Simulation summary

| compound | space group | case | theory | result |
|---|---|---|---|---|
| Zr$_{3}$Ir$_{2}$CuZnAl$_{2}$ | Amm2 | - | r2SCAN | E above hull 27 meV/atom; cohesive energy per atom 5.64 eV atom⁻¹; DOS at the Fermi level 0.43 per eV per atom; γ$_{bare}$ 9.00 mJ/(mol K²); ρ 9.17 g/cm³; energy of formation including the spin-orbit interaction -0.765 eV atom⁻¹ |
| SrPtIn | Pnma | - | r2SCAN | entropy of lattice vibrations at 50 K 23.1 J/(mol K); entropy of lattice vibrations at 100 K 59.7 J/(mol K); entropy of lattice vibrations at 200 K 106.8 J/(mol K); entropy of lattice vibrations at 298 K 135.6 J/(mol K); entropy of lattice vibrations at 600 K 187.5 J/(mol K); entropy of lattice vibrations at 1000 K 225.6 J/(mol K) |
| Ti$_{3}$GeO | Cmcm | on the lattice of Zr3GeO | PBEsol+DMFT | coefficient of the T-linear term in the electronic heat capacity 11.845 mJ/(mol K²) |
| Ba$_{4}$Rh$_{2}$AuZn | P-6m2 | (11-20) surface plane, 4.5 Å film | PBEsol+DMFT | coefficient of the T-linear term in the electronic heat capacity 23.672 mJ/(mol K²) |